Calculated properties

When cubic ReSi (#198) is calculated with DFT (r2SCAN), the volume of the conventional unit cell is 108.3 Å³ and the number of atoms in the cell is 8. When orthorhombic Ni3Ir (#25) is calculated with DFT (r2SCAN), the volume of the conventional unit cell (4 atoms) is 46.72 Å³. When trigonal Ti4Ge2N3 (#164) is calculated with DFT (r2SCAN), the cell volume V (Z = 1) is 105.9 Å³. When orthorhombic Rb4KH5 (#71) is calculated with r2SCAN+rVV10, the volume of the unit cell is 509.6 Å³ and the number of formula units Z is 2. We ran MACE-MPA-0 (machine-learned potential) on rhombohedral Cd5Zn2Se3Te4 (#160) and found that its conventional cell volume (hexagonal axes) is 1340 Å³, its number of formula units Z is 3 and its volume per atom is 31.91 Å³. When rhombohedral Sc2ZrN2 (#166) is calculated with PET-MAD-S 1.6 (machine-learned potential), the unit cell volume (hexagonal axes) is 215.7 Å³ and the number of formula units Z is 3. When cubic LiCa2Mg (#225) is calculated with DFT-PBE, the volume of the unit cell is 502.9 Å³ and the number of formula units Z is 4. We ran DFT-PBEsol on chalcopyrite AgGaSe2 (#122) and found that its conventional cell volume (Z = 4) is 388.6 Å³ and its volume per atom is 24.29 Å³. When trigonal InAlWSe6 (#163) is calculated with PET-MAD-S 1.6 (machine-learned potential), the volume of the conventional unit cell is 419.1 Å³ and the number of formula units Z is 2. We ran DFT (r2SCAN) on Ni2Pd5 (I4/mmm) and found that its volume of the unit cell (Z = 2) is 192.5 Å³. We ran DFT (LDA) on K2PdO2 (Immm) and found that its cell volume is 160.5 Å³ and its number of formula units Z is 2. When rhombohedral Al5NP2As2 (#160) is calculated with MACE-MPA-0 (machine-learned potential), the unit-cell volume (hexagonal axes) is 587.2 Å³, the number of atoms in the cell is 30 and the volume per atom is 19.57 Å³.